{"compound": "AuFr3Se2", "space_group": "R-3c", "method": "r²SCAN+rVV10", "mean Bader basin volume V_Bader of Fr [Å^3]": 46.7, "mean Bader basin volume V_Bader of Au [Å^3]": 36.8, "mean Bader basin volume V_Bader of Se [Å^3]": 42.5}
{"compound": "Cr(110) on Ti-ended PbTiO3(100) (tetragonal perovskite structure)", "method": "r²SCAN+rVV10 with HSE06 band edges", "barrier height ΦBn [eV]": 0.162}
{"compound": "CuMnTeO6", "space_group": "P42nm", "method": "r²SCAN+U", "rms displacement of O along c at 298 K [Å]": 0.067, "rms displacement of O perpendicular to c at 298 K [Å]": 0.081}
{"compound": "GaLiNa2F6", "space_group": "P21/c", "method": "r²SCAN", "cell volume per atom [Å3/atom]": 11}
{"compound": "cubic ReO3", "system": "+0.5% uniaxial strain along [111]", "method": "WC", "electronic density of states near the Fermi level (within about 0.2 eV) [states/eV per atom]": 0.221, "Fermi velocity averaged over the Fermi surface [10⁵ m/s]": 8.679, "strain energy [meV per atom]": 0.200, "uniaxial tensile stress (negative in compression) [GPa]": 0.965}
{"compound": "AgSbF6", "space_group": "Ia-3", "system": "O_{F}", "method": "r²SCAN with HSE06 band edges", "remark": "further charges may be stable", "ZPL position for electron capture by a center of charge 0 [eV]": 1.43, "reorganisation energy λ for electron capture by a centre of charge 0 [eV]": 0.89, "mean phonon energy ħω for electron capture at q = 0 [meV]": 55, "classical NMP barrier (e⁻ capture, initial charge state 0) [eV]": 0.08}
{"compound": "SrCa2LaPt", "space_group": "P4/mmm", "method": "r²SCAN", "σ_abs/V for a small spherical nanoparticle in water at λ = 400–700 nm [μm²/μm³]": 40, "σ_abs/V for a small spherical nanoparticle in water at λ = 700–1350 nm [μm²/μm³]": 7.1}
{"compound": "Ba2Mg3Ga2", "space_group": "C2/m", "method": "r²SCAN", "elastic stiffness C11 [GPa]": 55.3, "elastic stiffness C12 [GPa]": 7.2, "elastic stiffness C13 [GPa]": 24.8, "elastic stiffness C22 [GPa]": 72.1, "elastic stiffness C23 [GPa]": 15.5, "elastic stiffness C33 [GPa]": 44.3}
{"compound": "AlAg2MgBa", "space_group": "I-4m2", "method": "SCAN", "electronic density of states near the Fermi level (within about 0.2 eV) [states/eV per atom]": 0.537}
{"compound": "Al4ZnAg", "space_group": "C2/m", "method": "r²SCAN", "remark": "metallic, and in good metals electrons carry most of the heat", "B/G ratio": 2.44, "vl [km s⁻¹]": 5.49, "S-wave velocity VS [km s⁻¹]": 2.83, "average sound velocity [km s⁻¹]": 3.17, "characteristic Debye temperature Θ [K]": 375, "glass limit of κ_lat [W/(m·K)]": 0.98}
{"compound": "RhMnAs", "space_group": "P-62m", "method": "r²SCAN", "Mn 3d partial density of states at the Fermi level per eV per Mn atom": 0.43, "Rh 4d partial density of states at the Fermi level per eV per Rh atom": 0.67, "As 4s partial density of states at the Fermi level per eV per As atom": 0.037, "As 4p partial density of states at the Fermi level per eV per As atom": 0.38}
{"compound": "AgAsF7", "space_group": "Pnma", "method": "r²SCAN", "energy separation to the next valence band of the same spin [eV]": 0.00}
{"compound": "Sr2B5O9(OH)·H2O", "space_group": "P1", "method": "r²SCAN", "elastic stiffness C11 [GPa]": 124, "elastic stiffness C12 [GPa]": 52.5, "elastic stiffness C13 [GPa]": 29.0, "elastic stiffness C22 [GPa]": 193, "elastic stiffness C23 [GPa]": 29.7, "elastic stiffness C33 [GPa]": 143}
{"compound": "tetrahedral FeLiO2", "method": "r²SCAN+U", "energy above the convex hull [meV per atom]": 12, "calculated density [g/cm^3]": 3.57, "measured": "FeLiO2 (cubic, Fm-3m): density 4.368 g/cm³ (single crystal)"}
{"compound": "LaNbO4", "space_group": "I41/a", "method": "r²SCAN", "average on-site force constant of La [N/m]": 187, "average on-site force constant of Nb [N/m]": 649, "average on-site force constant of O [N/m]": 202}
{"compound": "Mg3Ta6O11", "space_group": "P-3m1", "method": "r²SCAN", "Fröhlich coupling constant α for electrons": 1.25, "electron polaron binding energy [meV]": 95, "hole Fröhlich parameter αh": 1.46, "hole polaron binding energy [meV]": 112, "effective LO phonon energy ħω_LO [meV]": 75}
{"compound": "Sc2S3", "space_group": "C2/m", "system": "Zr_{Sc}, site 4g at 0 0.33 0", "method": "HSE06", "donor level (0/1+) above Ev [eV]": 1.90, "donor ionization energy (0/1+) [eV]": 0.01}
{"compound": "In2Zr8C3N3", "space_group": "P-3m1", "system": "neutral V_{In}, 48-atom cell", "method": "MS-PBEl", "electronic density of states near the Fermi level (within about 0.4 eV) [states/eV per atom]": 0.336}
{"compound": "defect chalcopyrite Ga2HgTe4", "system": "p-type carriers", "method": "r²SCAN+SOC", "remark": "The undoped crystal's own electrons and holes change the coefficient by 10 μV/K or more up to 10¹⁸ per cm³ at 900 K, and the second set's often at heavier doping and lower temperature too. Those values hang on the gap, and on giving electrons and holes the same relaxation time. r2SCAN usually makes a gap too narrow. HSE06 gives these bands a gap of 1.25 eV", "peak τ-scaled power factor σS²/τ at 300 K [×10¹⁰ W/(m K² s)]": 5.5, "peak τ-scaled power factor σS²/τ at 600 K [×10¹⁰ W/(m K² s)]": 19, "peak τ-scaled power factor σS²/τ at 900 K [×10¹⁰ W/(m K² s)]": 35}
{"compound": "Zn4Cu5Te3O18", "space_group": "C2/c", "method": "r²SCAN+U", "computed band-gap energy [eV]": 1.7}
{"compound": "Pb(111)/Li2SiO3(100) (lithium metasilicate structure) interface", "method": "r²SCAN+rVV10 with HSE06 band edges", "barrier height ΦBn [eV]": 3.83}
{"compound": "TaTe2", "space_group": "R3m", "method": "r²SCAN+rVV10", "E_exf [meV Å⁻²]": 23.0, "exfoliation energy E_exf [meV per atom]": 90, "ionization potential (IP) of the isolated layer [eV]": 5.25, "electron affinity of the monolayer [eV]": 4.97}
{"compound": "SnFBr", "space_group": "C2/m", "system": "at 8 GPa", "method": "rVV10", "lowest optical-branch frequency at the BZ center (negative for an imaginary mode) [cm-1]": 54.76}
{"compound": "TlScGeBr6", "space_group": "P312", "method": "HISS+SOC", "computed minimum direct energy gap [eV]": 4.074}
{"compound": "CuBr2", "space_group": "C2/m", "method": "r²SCAN+rVV10", "remark": "without LO-TO splitting", "highest-frequency Γ mode without LO–TO splitting [cm-1]": 244}
{"compound": "AlPtPdZr", "space_group": "F-43m", "method": "r²SCAN", "shortest Pd–Al distance [Å]": 2.79, "shortest Zr–Pd distance [Å]": 2.79, "shortest Zr–Pt distance [Å]": 2.79}
{"compound": "glassy Hf18Si11.6Mg5.6O64.8", "method": "r²SCAN", "remark": "a learned potential made the glass", "low-frequency dielectric constant": 11.725}
{"compound": "Ag3InAs2O8", "space_group": "C2/m", "method": "r²SCAN", "elastic stiffness C46 [GPa]": 9.8}
{"compound": "Ga2InBSb4", "space_group": "Pm", "method": "r²SCAN", "cell volume per atom [Å3/atom]": 28}
{"compound": "AlZnON", "space_group": "R32", "method": "r²SCAN", "calculated density [g/cm^3]": 3.81, "E_compound − E_competing phases [meV per atom]": 93, "cohesive energy (E_coh) [eV atom⁻¹]": 4.78}
{"compound": "RbIBr", "space_group": "I4/mmm", "method": "r²SCAN+SOC", "spin-orbit-induced spin splitting in the valence band [meV]": 0.00, "spin-splitting parameter α of the valence band [eV Å]": 0.00, "conduction-electron spin splitting [meV]": 0.00, "conduction-band spin-splitting constant α [eV Å]": 0.00}
{"compound": "CoCr(PO4)2", "space_group": "P21/m", "method": "r²SCAN+U", "saturation magnetization [T]": 0.089}